{"formula": "CuInI4", "sg": "I-4", "xc": "DFT-r2SCAN", "band gap Eg neglecting spin-orbit coupling (r2SCAN) [eV]": 1.60}
{"formula": "NaTlCdCl6", "sg": "P-31c", "xc": "DFT-r2SCAN", "band gap Eg neglecting spin-orbit coupling (r2SCAN) [eV]": 2.81}
{"formula": "Bi2ScO4F", "sg": "P4/mmm", "xc": "DFT-r2SCAN", "band gap Eg neglecting spin-orbit coupling (r2SCAN) [eV]": 1.98}
{"formula": "NaPb2ScCl8", "sg": "P2/m", "xc": "DFT-r2SCAN", "band gap Eg neglecting spin-orbit coupling (r2SCAN) [eV]": 3.35}
{"formula": "CsKBeH4", "sg": "Cmcm", "xc": "DFT-r2SCAN", "band gap Eg neglecting spin-orbit coupling (r2SCAN) [eV]": 4.27}
{"formula": "BaSrCaWO6", "sg": "F-43m", "xc": "DFT-r2SCAN", "band gap Eg neglecting spin-orbit coupling (r2SCAN) [eV]": 3.27}